According to DFT-PBEsol, ordered Sn0.5Ge0.5O2 in Cmmm, #65 (-1.5% biaxial strain parallel to (001)) has an energy relative to the unstrained cell of 5.423 meV/atom and a mean in-plane stress, positive in tension of -5.268 GPa.
At the rVV10 level, NaAcSbH in P-6m2 (+2% uniaxial strain along [0001], other dimensions held) shows an energy relative to the unstrained cell of 2.309 meV/atom and a uniaxial stress, positive in tension of 1.532 GPa.
At the MEAM (force field) level, Co5Cu in P2/m, #10 (+1.5% biaxial strain parallel to (010)) shows an energy relative to the unstrained cell of 4.391 meV/atom and a mean in-plane stress, positive in tension of 3.863 GPa.
According to rVV10, HfSn4S6Se4 in P3m1 (-1.5% biaxial strain in the (0001) plane) has an energy relative to the unstrained cell of 4.518 meV/atom and a mean in-plane stress, positive in tension of -2.003 GPa.
At the DFT-PBEsol level, Sr3V2O8 in R-3m, #166 (+3% biaxial strain parallel to (10-10)) shows an energy relative to the unstrained cell of 11.91 meV/atom and a mean in-plane stress, positive in tension of 4.225 GPa.
According to PET-OMAD-S (machine-learned potential), scheelite-type ScVO4 in I41/a (-2% biaxial strain in the (110) plane) has an energy relative to the unstrained cell of 3.051 meV/atom and a mean in-plane stress, positive in tension of -2.229 GPa.
According to DFT (LDA), ordered Si0.5Ge0.5 in P-4m2, #115 (+1% axial strain in the [100] direction) has an energy relative to the unstrained cell of 0.939 meV/atom and a uniaxial stress, positive in tension of 1.447 GPa.
According to DFT (LDA), MgHgSe2 in I-42d (-2% uniaxial strain along [001]) has an energy relative to the unstrained cell of 0.706 meV/atom and a uniaxial stress, positive in tension of -0.395 GPa.
According to PBEsol+D3, Ga2SiSe in I-42d, #122 (+0.5% biaxial strain parallel to (100)) has an energy relative to the unstrained cell of 0.326 meV/atom and a mean in-plane stress, positive in tension of 0.445 GPa.